## AgIn2SbTe2 in I-4m2
r2SCAN+rVV10 results
elastic constant C11: 71.7 GPa
elastic constant C12: 25.1 GPa
elastic constant C13: 37.9 GPa
elastic constant C33: 58.1 GPa
elastic constant C44: 20.6 GPa
elastic constant C66: 9.8 GPa

## HfZrTiNi3PdAs4 in Pm
r2SCAN results
elastic constant C46: -0.2 GPa

## ScTi2Zn9 in R-3m
r2SCAN results
elastic constant C11: 198 GPa
elastic constant C12: 60.2 GPa
elastic constant C13: 62.5 GPa
elastic constant C33: 198 GPa
elastic constant C44: 72.3 GPa
elastic constant C14: 2.1 GPa

## ZnSnSbAs in I212121
r2SCAN+rVV10 results
elastic constant C11: 82.5 GPa
elastic constant C12: 43.4 GPa
elastic constant C13: 42.4 GPa
elastic constant C22: 82.3 GPa
elastic constant C23: 42.2 GPa
elastic constant C33: 84.2 GPa

## Pb4MnSb6S14 in P21/c
r2SCAN results
elastic constant C11: 42.9 GPa
elastic constant C12: 16.8 GPa
elastic constant C13: 25.6 GPa
elastic constant C22: 45.5 GPa
elastic constant C23: 19.6 GPa
elastic constant C33: 46.4 GPa

## Ca2N2F in C2/c
r2SCAN results
elastic constant C44: 41.5 GPa
elastic constant C55: 42.9 GPa
elastic constant C66: 37.7 GPa
elastic constant C15: 3.6 GPa
elastic constant C25: -0.1 GPa
elastic constant C35: 6.0 GPa

## Gd3Lu5O12 in P1
r2SCAN results
elastic constant C11: 250 GPa
elastic constant C12: 105 GPa
elastic constant C13: 105 GPa
elastic constant C22: 246 GPa
elastic constant C23: 109 GPa
elastic constant C33: 249 GPa

## YScAl3Si2 in Cm
r2SCAN results
elastic constant C46: 2.0 GPa

## AgAuS in P21/m
r2SCAN+rVV10 results
elastic constant C44: 38.8 GPa
elastic constant C55: 9.4 GPa
elastic constant C66: 4.0 GPa
elastic constant C15: 0.5 GPa
elastic constant C25: -4.8 GPa
elastic constant C35: 14.5 GPa

## PdPt2Zn in Cmmm
r2SCAN results
elastic constant C11: 328 GPa
elastic constant C12: 187 GPa
elastic constant C13: 145 GPa
elastic constant C22: 264 GPa
elastic constant C23: 189 GPa
elastic constant C33: 309 GPa

## NdCoGa in Pnma
r2SCAN results
elastic constant C44: 46.7 GPa
elastic constant C55: 47.0 GPa
elastic constant C66: 46.2 GPa

## Y8GaSe4S3 in R-3m
r2SCAN results
elastic constant C11: 146 GPa
elastic constant C12: 41.8 GPa
elastic constant C13: 57.3 GPa
elastic constant C33: 130 GPa
elastic constant C44: 68.2 GPa
elastic constant C14: -23.9 GPa

## La4Cu2Ag5 in P2/m
r2SCAN results
elastic constant C11: 77.8 GPa
elastic constant C12: 47.1 GPa
elastic constant C13: 52.9 GPa
elastic constant C22: 74.0 GPa
elastic constant C23: 54.9 GPa
elastic constant C33: 68.7 GPa

## NbVO4 in P21/c
r2SCAN+U results
elastic constant C46: 11.2 GPa

## Mn5Al2B2 in Cmce
r2SCAN results
elastic constant C44: 96.7 GPa
elastic constant C55: 108 GPa
elastic constant C66: 76.9 GPa

## BaMnFeF7 in P21/c
r2SCAN+U results
elastic constant C46: 7.5 GPa

## Mg2Pd3Pt3 in Pmmm
r2SCAN results
elastic constant C44: 77.0 GPa
elastic constant C55: 85.8 GPa
elastic constant C66: 70.4 GPa

## MgHg2Se3 in Imm2
r2SCAN+rVV10 results
elastic constant C44: 20.8 GPa
elastic constant C55: 21.0 GPa
elastic constant C66: 7.7 GPa

## cubic perovskite SrNbO3
r2SCAN results
elastic constant C11: 376 GPa
elastic constant C12: 97.5 GPa
elastic constant C44: 66.7 GPa

## CaC in C2/m
r2SCAN+rVV10 results
elastic constant C44: 5.6 GPa
elastic constant C55: 14.2 GPa
elastic constant C66: 9.5 GPa
elastic constant C15: -2.1 GPa
elastic constant C25: -1.5 GPa
elastic constant C35: 0.6 GPa

## BaTeS2 in Imm2
r2SCAN+rVV10 results
elastic constant C44: 20.6 GPa
elastic constant C55: 18.9 GPa
elastic constant C66: 8.7 GPa

## Ca2YSbO6 in Pc
r2SCAN results
elastic constant C46: -3.7 GPa

## MnZn6Ga2 in C2/m
r2SCAN results
elastic constant C46: -2.0 GPa

## Ni4Al3Ge in R3
r2SCAN results
elastic constant C15: -4.7 GPa